cubic HfCu4In (F-43m, no. 216) / r2SCAN meta-GGA / E_above_hull: 18 meV/atom / cohesive energy (E_coh): 4.19 eV/atom / total DOS at the Fermi energy: 0.50 per eV per atom / band-structure Sommerfeld coefficient γ_band: 7.14 mJ/(mol K²) / D_calc: 10.54 g/cc / ΔEf with SOC: -0.135 eV/atom
cubic Ga3Bi (Pm-3m, no. 221) / r2SCAN meta-GGA / E_above_hull: 257 meV/atom / cohesive energy (E_coh): 2.46 eV/atom / total DOS at the Fermi energy: 0.44 per eV per atom / band-structure Sommerfeld coefficient γ_band: 4.12 mJ/(mol K²) / D_calc: 7.70 g/cc / ΔEf with SOC: 0.257 eV/atom
hexagonal BaAg3Se3 (P6_3/m, no. 176) / r2SCAN+rVV10 / E_above_hull: 128 meV/atom / cohesive energy (E_coh): 3.49 eV/atom / total DOS at the Fermi energy: 0.60 per eV per atom / band-structure Sommerfeld coefficient γ_band: 9.94 mJ/(mol K²) / D_calc: 5.74 g/cc
Y2Cr3Si4 (P21/c) / r2SCAN meta-GGA / E_above_hull: 123 meV/atom / cohesive energy (E_coh): 4.61 eV/atom / total DOS at the Fermi energy: 0.48 per eV per atom / band-structure Sommerfeld coefficient γ_band: 10.08 mJ/(mol K²) / D_calc: 4.89 g/cc
hexagonal ordered BaMg1.5Cd0.5 (P6_3/mmc, no. 194) / r2SCAN meta-GGA / E_above_hull: 0.0 meV/atom / cohesive energy (E_coh): 1.89 eV/atom / total DOS at the Fermi energy: 0.80 per eV per atom / band-structure Sommerfeld coefficient γ_band: 5.64 mJ/(mol K²) / D_calc: 3.95 g/cc
tetragonal MgHf2Ir2 (P4/mbm, no. 127) / r2SCAN meta-GGA / E_above_hull: 56 meV/atom / cohesive energy (E_coh): 6.52 eV/atom / total DOS at the Fermi energy: 0.53 per eV per atom / band-structure Sommerfeld coefficient γ_band: 6.20 mJ/(mol K²) / D_calc: 13.64 g/cc / ΔEf with SOC: -0.788 eV/atom
monoclinic Pt3Ga2Ge (P2_1/m, no. 11) / r2SCAN meta-GGA / E_above_hull: 77 meV/atom / cohesive energy (E_coh): 5.00 eV/atom / total DOS at the Fermi energy: 0.25 per eV per atom / band-structure Sommerfeld coefficient γ_band: 3.54 mJ/(mol K²) / D_calc: 13.75 g/cc / ΔEf with SOC: -0.536 eV/atom
K8SrPo6 (I-42m) / r2SCAN+rVV10 / E_above_hull: 14 meV/atom / cohesive energy (E_coh): 2.71 eV/atom / total DOS at the Fermi energy: 0.32 per eV per atom / band-structure Sommerfeld coefficient γ_band: 11.2 mJ/(mol K²) / D_calc: 4.56 g/cc / ΔEf with SOC: -1.041 eV/atom